{"compound": "LaPd7Cu5", "space_group": "Imm2", "method": "r²SCAN", "unit cell volume (26 atoms) [Å³]": 387.9}
{"compound": "tellurium dioxide", "space_group": "Fdd2", "method": "r²SCAN", "volume of the unit cell (24 atoms) [Å³]": 383.3, "volume per atom [Å³]": 15.97}
{"compound": "Cd₅Se₄Te", "space_group": "R3m", "method": "PET-OMat-S (machine-learned potential)", "unit-cell volume (hexagonal axes) [Å³]": 934.1, "number of formula units Z": 3, "volume per atom [Å³]": 31.14}
{"compound": "Zr6GaSb2", "space_group": "P-62m", "method": "r²SCAN", "volume of the conventional unit cell [Å³]": 198.4, "number of atoms in the cell": 9, "volume per atom [Å³]": 22.04}
{"compound": "Na3Pt", "space_group": "P63/mmc", "method": "r2SCAN+rVV10", "conventional cell volume (8 atoms) [Å³]": 185.8, "volume per atom [Å³]": 23.23}
{"compound": "Cs2Au2SnS4", "space_group": "Fddd", "method": "PBE", "unit cell volume [Å³]": 2397, "number of formula units Z": 8, "volume per atom [Å³]": 33.29}
{"compound": "Tc₂N₃F₃", "space_group": "C2", "method": "PBEsol", "unit cell volume (16 atoms) [Å³]": 194.9}
{"compound": "Co-Pd-Fe compound Co₂Pd₃Fe", "space_group": "Pmm2", "method": "MACE-MPA-0 (machine-learned potential)", "unit-cell volume (6 atoms) [Å³]": 81.89}
{"compound": "Cs3RbAu4", "space_group": "P-3m1", "method": "HSEsol", "volume of the unit cell [Å³]": 300.8, "number of formula units Z": 1}
{"compound": "Lu-Sc-Au-Ga compound LuScAuGa", "space_group": "F4̄3m", "method": "PBEsol", "unit cell volume (16 atoms) [Å³]": 318.7}
{"compound": "Ta-Co-Rh compound Ta₃Co₂Rh₃", "space_group": "Cmmm", "method": "PBEsol", "unit cell volume (Z = 2) [Å³]": 226.3}
{"compound": "Ca-Pb compound CaPb₃", "space_group": "Pm3̄m", "method": "PBEsol", "unit cell volume (4 atoms) [Å³]": 115.2}